DFT results

Hartree-Fock run on KLa2NbO6 [C2/m] finished: lowest optical phonon at the zone centre (negative if imaginary) = 91.19 cm⁻¹
DFT-r2SCAN run on Zr3ZnAl [Cmcm] finished: plasma frequency = 2.62 eV, rms Fermi velocity = 2.84 ×10⁵ m/s, resistivity times mean free path = 24.5 ×10⁻¹⁶ Ω m², lowest plasma frequency = 1.47 eV, highest plasma frequency = 3.12 eV, resistivity times mean free path along best axis = 18.2 ×10⁻¹⁶ Ω m²
DFT-r2SCAN run on Pd3PtAg [C2/m] finished: field gradient Vzz (Ag) = 1.65 ×10²¹ V/m²
LDA (VWN) run on Mg2CdZnO4 [R-3m] (remark: doubtful) finished: hole mass (harmonic mean over directions) = 1.172 m_e
MACE-MPA-0 (machine-learned potential) run on In3Ga2P2Sb3 [C2], +1.6% biaxial strain in the (010) plane, other dimensions held finished: lowest optical phonon at the zone centre (negative if imaginary) = 60.52 cm⁻¹
r2SCAN+U run on Na3Fe2SbO6 [C2/m] finished: bulk over shear modulus = 2.77, longitudinal sound speed = 5.71 km/s, transverse sound speed = 2.82 km/s, mean sound speed = 3.17 km/s, Debye temperature = 419 K, minimum lattice thermal conductivity = 1.2 W/(m K)
r2SCAN with HSE06 band edges run on TiO2-II [Pbcn], interstitial H (remark: further charges may be stable) finished: zero phonon line (hole capture at charge 0) = 3.76 eV, relaxation energy (hole capture at charge 0) = 0.67 eV, mean phonon energy (hole capture at charge 0) = 82 meV, lower bound on the Huang Rhys factor (hole capture at charge 0) = 8.2, classical barrier to nonradiative capture (hole capture at charge 0) = 3.54 eV, emission peak if radiative (hole capture at charge 0) = 3.09 eV
DFT-r2SCAN run on CsAc2(IO6)(O2) [P2/m] finished: calculated band gap = 2.46 eV